Computed values

AlRuNaH6 (F-43m, #216) by r2SCAN meta-GGA => theoretical gravimetric H2 release capacity 3.85 %